Simulation summary

| Compound | Space group | Functional | Result |
|---|---|---|---|
| titanium molybdenum nitride Ti$_{3}$MoN$_{2}$ | #44 | r²SCAN | cell volume (12 atoms) 149.6 Å³ |
| calcium nickel indium antimonide Ca$_{2}$Ni$_{4}$InSb$_{3}$ | #115 | r²SCAN | cell volume (10 atoms) 194.6 Å³ |
| Se | #12 | r²SCAN | cell volume (6 atoms) 137.5 Å³; volume per atom 22.92 Å³ |
| barium cobalt fluoride Ba$_{2}$CoF$_{6}$ | #139 | r2SCAN+U | cell volume 272.3 Å³; number of formula units Z 2 |
| LaCuGa intermetallic | #62 | r²SCAN | cell volume (12 atoms) 250.3 Å³ |
| Ca$_{7}$Sb$_{3}$ON | #65 | r2SCAN+rVV10 | cell volume 1162 Å³; number of atoms in the cell 48 |
| MgSc2SiO6 | P-6m2 | r²SCAN | cell volume 107.3 Å³; number of formula units Z 1 |
| TaGeSi | #178 | r²SCAN | cell volume 273.8 Å³; number of formula units Z 6 |
| δ-TaN | Fm-3m | LDA | cell volume (Z = 4) 81.88 Å³; volume per atom 10.23 Å³ |
| CuHg2InTe4 | Cm | PBEsol | cell volume 510.1 Å³; number of atoms in the cell 16 |
| LiAg intermetallic | #166 | PET-OMat-S (machine-learned potential) | cell volume (hexagonal axes) 99.79 Å³; number of atoms in the cell 6; volume per atom 16.63 Å³ |
| Au6Pd | P4/mmm | SevenNet-l3i5 (machine-learned potential) | cell volume 134.4 Å³; number of formula units Z 1; volume per atom 19.20 Å³ |